PBE run on NiCu2Zn in P4/mmm, tetragonal finished: density = 8.68 g/cm³, energy above competing phases = 2 meV/atom, cohesive energy = 3.35 eV/atom, states at Fermi level = 0.27 per eV per atom